Computed values

formula  space group  theory  remark  result
SrSi2  I41/amd  DFT-LDA  -  unit cell volume 258.8 Å³; number of formula units Z 4
Y7Te8I5  Cm  r2SCAN+rVV10  -  unit cell volume 1607 Å³; number of formula units Z 2
vanadium oxydichloride  #44  r²SCAN  -  unit cell volume 157.4 Å³; number of atoms in the cell 8; volume per atom 19.68 Å³
copper metasilicate  #51  DFT-LDA  not the ground state; doubtful: it relaxed to a cell whose proportions differ from the given one's by over 8%  unit cell volume (Z = 2) 104.8 Å³; volume per atom 10.48 Å³
yttrium indium oxide  #194  r²SCAN  -  unit cell volume 141.4 Å³; number of formula units Z 2
MgIn2Te4  I-4  SevenNet-l3i5+D3(BJ) (machine-learned potential)  -  unit cell volume 482.1 Å³; number of atoms in the cell 14
Mg4Pt3Hg  P4/mmm  GGA-PBEsol  -  unit cell volume (8 atoms) 130.7 Å³
GeSi2N4  Pm  GGA-PBEsol  -  unit cell volume 156.7 Å³; number of atoms in the cell 14